Calculated properties

- GdMoB2 (Pnma): r2SCAN magnetic moment 7.2 μB per formula unit
- Fe2Pd4Au3 (C2/m, No. 12): r2SCAN magnetic moment 7.48 μB/formula unit